tellurite (tellurium(IV) oxide)
functional: DFT-HSE06
magnetic moment: 0.00 μB/formula unit

sodium beryllium arsenide NaBeAs in P4/nmm, no. 129
functional: DFT-HSE06
magnetic moment: 0.00 μB/formula unit

barium cobalt indium germanide BaCo₄In₂Ge₄ in I4̄2m, no. 121
functional: DFT-PBE
magnetic moment: 0.00 μB/formula unit

sodium cobalt chromium sulfide NaCo₃CrS₅ in R3m, no. 160
functional: DFT-r2SCAN
magnetic moment: 0.00 μB/formula unit